## 15R-ZnS (R3m), Ho incorporated on the Zn sublattice, on the 3a site, fractional coordinates 0, 0, 0.4
DFT-HSE06 results
remark: further charges may be stable; 4f levels left out
transition level above valence band (+1/0): 3.38 eV
transition level below conduction band (+1/0): 0.04 eV